Crystal & Symmetry & Theory & Result \\
\hline
trigonal B6PN3Sb2 & P3m1, #156 & GAM & conventional cell volume (12 atoms) 123.6 Å³ \\
hexagonal CrN2 & P6_3/mmc, #194 & r2SCAN meta-GGA & conventional cell volume 47.19 Å³; number of formula units Z 2 \\
Pb2CdTeO6 & P21/c & r2SCAN meta-GGA & conventional cell volume (20 atoms) 281.4 Å³; volume per atom 14.07 Å³ \\
tetragonal Ba2LaNa3O6 & P4/mmm, #123 & MACE-MPA-0 (machine-learned potential) & conventional cell volume 217.3 Å³; number of formula units Z 1 \\
monoclinic La2NiCl4 & P2_1/m, #11 & r²SCAN+rVV10 & conventional cell volume 346.9 Å³; number of formula units Z 2 \\
rhombohedral Sr2AuO2F & R-3m, #166 & DFT (PBEsol) & conventional cell volume (hexagonal axes, Z = 3) 339.0 Å³ \\
orthorhombic YPd & Cmcm, #63 & BEEF-vdW & conventional cell volume 183.3 Å³; number of atoms in the cell 8; volume per atom 22.91 Å³ \\
orthorhombic Sr2Si5N8 & Pmn2_1, #31 & r2SCAN meta-GGA & conventional cell volume (Z = 2) 363.9 Å³ \\
GaAlP2 & P-4m2 & DFT (PBEsol) & conventional cell volume 81.02 Å³; number of formula units Z 1 \\
monoclinic RuNi3Ge2Si2 & Pm, #6 & revTPSS & conventional cell volume 102.4 Å³; number of atoms in the cell 8 \\
triclinic VNi4Rh2 & P1, #1 & r2SCAN meta-GGA & conventional cell volume (Z = 2) 165.3 Å³ \\
orthorhombic ordered Sn0.5Si0.25Ge0.25S2 & Pmmm, #47 & DFT (PBEsol) & conventional cell volume (12 atoms) 251.5 Å³ \\
NbGaSi & I41/amd & r²SCAN+D4 & conventional cell volume 366.2 Å³; number of atoms in the cell 24 \\
Ta3MoSi2C2 & P3m1 & DFT (PBEsol) & conventional cell volume (Z = 1) 106.2 Å³ \\
tetragonal RbYbLuF6 & I4mm, #107 & r2SCAN meta-GGA & conventional cell volume (18 atoms) 279.9 Å³; volume per atom 15.55 Å³ \\
Cs4Mn3V4O15 & R-3 & r²SCAN+U & conventional cell volume (hexagonal axes, 78 atoms) 1528 Å³; volume per atom 19.59 Å³ \\